Simulation summary

Fe2AlGe in P4/mmm, (111) surface, ending in Fe2AlGe over Fe2AlGe | r2SCAN | scalar surface stress ½ Tr f (positive if tensile): 1.7 N/m
Hf6MnZn5 in No. 71 | r2SCAN | reflectance at 450 nm: 53 % | reflectance at 550 nm: 56 % | reflectance at 633 nm: 55 % | reflectance at 650 nm: 56 %
In3AlP2Sb2 in No. 35, at the lattice parameters of In3AlP2As2 | GW (G0W0 from HSE06) | calculated direct band gap: 1.146 eV
SbSeS5 in P1 | r²SCAN + spin-orbit coupling | Seebeck coefficient along the maximum-conductivity direction at zero doping and T = 900 K: -888 μV K⁻¹ | thermopower S at 900 K (undoped, direction of second-highest electrical conductivity): -852 μV K⁻¹ | undoped Seebeck coefficient along the third-best conducting direction at 900 K: 653 μV K⁻¹
Fr2KAl3F12 in No. 166 | HSE06 | calculated Eg^dir: 8.99 eV | calculated electronic band gap Eg with SOC included: 8.87 eV | calculated minimum direct band gap with spin-orbit coupling: 8.87 eV
MgZrNi2Bi2 in No. 122, (101) surface, top layer MgBi, then Ni, from the bulk band edges | r2SCAN | conduction band minimum below the vacuum level: 3.7 eV
MnIr2 in No. 8, (20-1) surface, top layer Mn2Ir, then 3 Ir | r2SCAN | E_vac − EF: 5.0 eV
TaW3Se8 in No. 44, +0.5% [100] uniaxial strain | r²SCAN+D3(BJ) | maximum first-shell W–neighbour separation r_max: 2.545 Å | mean transverse normal strain: -0.072 %
AlV2O5 in No. 15 | r²SCAN+U | bulk modulus: 180 GPa
Sb3SBr7 in No. 8 | r²SCAN+rVV10 | m*e (∥ layers): 0.36 m_e | density of states effective mass for electrons: 0.51 m_e | effective density of states for electrons at T = 300 K: 9.1e+18 cm⁻³ | ΔE to next CB: 0.55 eV | mh: 1.6 m_e | in-plane effective mass of holes: 1.4 m_e
hexagonal Ti(0001)/rhombohedral CsICl2(01-12) interface | r²SCAN+rVV10 | shortest film–substrate distance: 2.43 Å | interface dipole Δ: -0.799 eV
Cs3K2NpF9 in No. 164 | r²SCAN+U | nearest-neighbour Np–F distance: 2.17 Å | nearest-neighbour K–F distance: 2.52 Å | nearest-neighbour Cs–F distance: 2.87 Å
VFe2Rh in P4/mmm | r²SCAN + spin-orbit coupling | magnetic anisotropy constant K: -0.91 MJ/m³ | MCA energy: -0.097 meV per magnetic atom | μ₀M_spin: 0.85 T
PbSnS2 in No. 38, at the lattice parameters of PbSnSe2 | r²SCAN+rVV10 | average nearest-neighbor distance ⟨dNN⟩: 2.607 Å | mean distance between the S site and its first-shell neighbors: 2.894 Å
FeCoAlB2 in No. 38 | r2SCAN | electric field gradient Vzz at Fe: -0.85 ×10²¹ V/m² | Fe quadrupolar asymmetry parameter ηQ: 0.68 | electric field gradient Vzz at Co: 7.92 ×10²¹ V/m² | Co quadrupolar asymmetry parameter ηQ: 0.72 | Co quadrupolar coupling magnitude: 80.4 MHz | highest ν_NQR(Co): 16.3 MHz
Pd2AgZn3 in No. 123 | r2SCAN | interband ε2 averaged over 800–2500 nm: 24
DyWO4 in No. 13, (11-1) surface | r²SCAN+rVV10 (remark: 4f levels left out) | surface semilocal EA: 3.63 eV | surface ionization energy (IE) calculated with a semilocal XC functional: 4.00 eV
NbIr3 in No. 194 | PBEsol | ΔEf: -0.6 eV per atom
CsNdS2 in No. 194, at p = 2 GPa | SOGGA | magnetic moment per atom: 0.8 Bohr magnetons per atom
YPdAs in No. 62 | HSE06 + spin-orbit coupling | Seebeck coefficient along c at zero doping and T = 300 K: -54 μV K⁻¹ | Seebeck coefficient along c at zero doping and T = 600 K: -50 μV K⁻¹ | Seebeck coefficient along c at zero doping and T = 900 K: -52 μV K⁻¹
NaCaVO4 in No. 63 | r²SCAN + spin-orbit coupling | SOC-induced valence-band spin splitting: 0.00 meV | spin-splitting coefficient αVB: 0.00 eV Å | conduction-electron spin splitting: 0.00 meV | spin-splitting parameter α of the conduction band: 0.00 eV Å
Na6MnSe4 in P63mc | r²SCAN+rVV10 | bulk modulus: 29 GPa
C12H10Li2N4O10 in No. 11 | HSE06 | calculated energy gap: 3.9 eV
Ba2Ir7O18 in P-1 | r2SCAN | magnetic moment per atom: 0.0 Bohr magnetons per atom